First-principles data

At the r2SCAN+rVV10 level, Pb2AsI (R-3m, rhombohedral) shows a volume of 33 Å³ per atom.
According to r²SCAN, NbRhNi (I4mm, tetragonal) has a density of states within about 0.2 eV of the Fermi level of 0.468 states/eV per atom, a mean Fermi velocity of 3.789 10⁵ m/s, a Drude plasma energy (mean over directions) of 4.066 eV, a Drude plasma energy (in the basal plane) of 4.187 eV, a Drude plasma energy (along c) of 3.814 eV and a resistivity times mean free path, ρλ (mean over directions) of 14.52 10⁻¹⁶ Ω m².
According to r2SCAN+rVV10, Cs12Ag5CuGeTa5Te5S19 (P1, triclinic) has a density of 4.58 g/cm³, an energy above competing phases of 61 meV/atom and a cohesive energy of 4.14 eV/atom.
At the r²SCAN level, YCo2RhB2 (Cmmm, orthorhombic) shows an elastic constant (C44) of 130 GPa, an elastic constant (C55) of 138 GPa and an elastic constant (C66) of 140 GPa.
According to r²SCAN, Mg2CdZnSe4 (P-42m, tetragonal) has a volume of 26 Å³ per atom.
According to HSE, a boron–lithium defect pair (B_Al–Li_Al) in wurtzite AlN (P6_3mc, hexagonal) (remark: the host may rearrange around B_Al–Li_Al(+1)) has a binding energy (positive if they attract) (B_Al(+1) + Li_Al(0) → B_Al–Li_Al(+1)) of 0.64 eV.
According to r²SCAN, Sr3Pd2Ag4 (C2/m, monoclinic) has an elastic constant (C11) of 69.0 GPa, an elastic constant (C12) of 47.6 GPa, an elastic constant (C13) of 30.4 GPa, an elastic constant (C22) of 92.2 GPa, an elastic constant (C23) of 45.7 GPa and an elastic constant (C33) of 73.2 GPa.
At the r²SCAN level, the B2 YIr (211) surface (Pm-3m, cubic) shows a surface energy of 1.7 J/m².
At the r²SCAN level, the (31-2) surface of alpha-AgSbS2 (C2/c) (ending in 3 S over S) shows a tensile surface stress averaged over directions of 0.2 N/m.
At the r2SCAN shifted to the HSE06 gap level, Ag2AuAlF6 (C2/m) shows a refractive index at long wavelengths of 1.85, an electronic permittivity of 3.41, a refractive index at 589 nm of 1.92, a birefringence at long wavelengths of 0.258, a birefringence at 589 nm of 0.346 and a Abbe number of 14.
According to r²SCAN, VFeF6 (R-3) (+1% biaxial strain in the (0001) plane) has a calculated band gap of 0.3 eV.
According to r²SCAN, LaAgO3 (Pbcm, orthorhombic) (at 300 kelvin) has a frequency below which heat is carried in 100 nm grains (50%) of 71 cm-1 and a frequency below which heat is carried in 100 nm grains (90%) of 183 cm-1.
At the r²SCAN level, BiTeO4 (Cc, monoclinic) shows an electron mass (at 12° from a) of 0.48 m_e, an electron mass (at 12° from the normal to the ab plane) of 1.7 m_e and an electron mass (along b) of 2.0 m_e.
According to GGA-PBEsol, MgHgBeS3 (P3m1, trigonal) (remark: without LO-TO splitting) has a highest zone-center phonon of 599 cm⁻¹.
At the r²SCAN level, La2PdAu3As4 (P-4m2, tetragonal) shows a reflectance (450 nm) of 50 %, a reflectance (550 nm) of 52 %, a reflectance (633 nm) of 52 % and a reflectance (650 nm) of 52 %.
At the r²SCAN level, Hf5ZrN6 (P-6, hexagonal) shows a formation energy of -1.7 eV per atom.